1. amorphous Sn8Te85S7 (at.%): r2SCAN+rVV10 (remark: a learned potential made the glass) vibrational entropy (300 K) 6.09 k_B per atom, zero-point vibrational energy 17.4 meV/atom
2. amorphous Si65N35 (mass density 2.270 g cm⁻³): r2SCAN+rVV10 (remark: a learned potential made the glass) vibrational entropy (300 K) 1.78 k_B per atom, zero-point vibrational energy 85.0 meV/atom
3. amorphous (HfO2)0.69(SrO)0.31: r2SCAN+rVV10 (remark: a learned potential made the glass) vibrational entropy (300 K) 2.72 k_B per atom, zero-point vibrational energy 61.7 meV/atom
4. amorphous Zr51Si29N20 (at.%): r2SCAN meta-GGA (remark: a learned potential made the glass) vibrational entropy (300 K) 3.09 k_B per atom, zero-point vibrational energy 47.7 meV/atom
5. amorphous Co74Zr19Mo7 (at.%): r2SCAN meta-GGA (remark: a learned potential made the glass) vibrational entropy (300 K) 3.88 k_B per atom, zero-point vibrational energy 32.7 meV/atom
6. amorphous Cu50Mo50: r2SCAN meta-GGA (remark: a learned potential made the glass; the alloy has partly unmixed; some cells are partly ordered) vibrational entropy (300 K) 4.08 k_B per atom, zero-point vibrational energy 30.9 meV/atom
7. amorphous Ti59Mo27Pd14: r2SCAN meta-GGA (remark: a learned potential made the glass) vibrational entropy (300 K) 4.02 k_B per atom, zero-point vibrational energy 31.7 meV/atom
8. amorphous Ti71Al29 oxide: r2SCAN+rVV10 (remark: a learned potential made the glass) vibrational entropy (300 K) 1.91 k_B per atom, zero-point vibrational energy 79.2 meV/atom
9. amorphous (Ta2O5)0.527(SiO2)0.321(PbO)0.153: r2SCAN+rVV10 (remark: a learned potential made the glass) vibrational entropy (300 K) 2.44 k_B per atom, zero-point vibrational energy 76.0 meV/atom
10. amorphous Hf50Al39Si11 oxynitride with 13% N: r2SCAN+rVV10 (remark: a learned potential made the glass) vibrational entropy (300 K) 2.04 k_B per atom, zero-point vibrational energy 80.4 meV/atom
11. amorphous Si77Y18B5 oxide: r2SCAN+rVV10 (remark: a learned potential made the glass) vibrational entropy (300 K) 1.83 k_B per atom, zero-point vibrational energy 98.9 meV/atom
12. amorphous Zr55Ta25Si20 (at.%): r2SCAN meta-GGA (remark: a learned potential made the glass) vibrational entropy (300 K) 4.20 k_B per atom, zero-point vibrational energy 31.1 meV/atom
13. amorphous Ge26Sn5Se69: r2SCAN+rVV10 (remark: a learned potential made the glass) vibrational entropy (300 K) 4.86 k_B per atom, zero-point vibrational energy 27.9 meV/atom
14. amorphous Mg70Zn27Ag3: r2SCAN meta-GGA (remark: a learned potential made the glass) vibrational entropy (300 K) 4.17 k_B per atom, zero-point vibrational energy 30.7 meV/atom
15. amorphous (SiO2)0.649(Y2O3)0.243(Al2O3)0.108: r2SCAN+rVV10 (remark: a learned potential made the glass) vibrational entropy (300 K) 1.95 k_B per atom, zero-point vibrational energy 87.9 meV/atom
16. amorphous Fe57Hf13W10B20 (at.%): r2SCAN meta-GGA (remark: a learned potential made the glass) vibrational entropy (300 K) 3.34 k_B per atom, zero-point vibrational energy 45.5 meV/atom